Calculated properties

Crystal, Theory, Remark, Result
ScPO4(100) (zircon type)/Cu(111) interface, r²SCAN+rVV10, this method failed a lab check: a work of adhesion's change between two substrates, work of separation W_sep 0.66 J m-2; work of adhesion (lesser of the work of separation and twice the metal surface energy) 0.66 J m-2; contact angle 130 °
cubic Ca(111)/hexagonal Ti2AlC(0001) interface, r²SCAN+rVV10, -, work of separation W_sep 2.11 J m-2; d_min (film–substrate) 3.04 Å; CPD -1.82 eV
cubic antiperovskite Ca3PN(110)/cubic ZnSe(110) interface, r²SCAN+rVV10, -, work of separation W_sep 0.91 J m-2; d_min (film–substrate) 1.92 Å; interface dipole -2.14 eV
P42/mnm MgH2(110) on R-3m LaCuO2(01-12), r²SCAN+rVV10, -, work of separation W_sep 1.14 J m-2; d_min (film–substrate) 2.01 Å; interface dipole 1.22 eV
cubic Sc3InN(111)/orthorhombic Zr3N4(100) interface, r²SCAN+rVV10, this method failed a lab check: work of separation, work of separation W_sep 2.76 J m-2
Pm-3m PaIr3(100) on Fm-3m MgO(100), r²SCAN+rVV10, this method failed a lab check: work of separation, work of separation W_sep 1.80 J m-2
tetragonal PbF4(001)/cubic BaSnO3(100) interface, r²SCAN+rVV10, -, work of separation W_sep 1.12 J m-2; d_min (film–substrate) 2.03 Å
chalcopyrite AgGaTe2(101)/cubic PbS(111) interface, r²SCAN+rVV10, -, work of separation W_sep 0.482 J m-2; d_min (film–substrate) 2.45 Å; interface dipole 1.07 eV
tetragonal Ni3P(110)/rhombohedral GeTe(11-20) interface, r²SCAN+rVV10, this method failed a lab check: work of separation, work of separation W_sep 1.45 J m-2
zircon-type HfSiO4(101)/tetragonal HgCdTe2(100) [zincblende (110)] interface, r²SCAN+rVV10, -, work of separation W_sep 0.482 J m-2; d_min (film–substrate) 2.15 Å; interface dipole -0.771 eV
orthorhombic In4Se3(100)/rhombohedral RbErS2(10-11) interface, r²SCAN+rVV10, -, work of separation W_sep 0.62 J m-2; d_min (film–substrate) 2.53 Å; interface dipole 1.98 eV
Pm-3m SrHg(100) on P213 CoSi(100), r²SCAN+rVV10, -, work of separation W_sep 1.89 J m-2; d_min (film–substrate) 2.87 Å; CPD -1.63 eV
NiGe(011) (MnP type)/Au(111) interface, r²SCAN+rVV10, -, work of separation W_sep 1.99 J m-2; work of adhesion (lesser of the work of separation and twice the metal surface energy) 1.99 J m-2; contact angle 51 °; interfacial separation 1.88 Å
I4/mmm NbGa3(112) on Pnma Pd3B(010), r²SCAN+rVV10, -, work of separation W_sep 3.22 J m-2; d_min (film–substrate) 2.43 Å; CPD -0.08 eV
"cubic NbC(100)/tetragonal NbP(101) interface, fit 3", r²SCAN+rVV10, -, work of separation W_sep 2.17 J m-2; d_min (film–substrate) 1.98 Å; CPD -0.817 eV
P63/mmc MoSe2(0001) on P-3m1 La2O3(0001), r²SCAN+rVV10, -, work of separation W_sep 0.363 J m-2; d_min (film–substrate) 3.16 Å; interface dipole 0.0504 eV